Simulation summary

Task: estimate the DFT (r2SCAN) result for lacunar spinel GaTa₄Se₈.
Answer: mean atoms-in-molecules (AIM) basin volume for Ga 15.0 Å3, mean atoms-in-molecules (AIM) basin volume for Ta 14.4 Å3 and mean atoms-in-molecules (AIM) basin volume for Se 26.5 Å3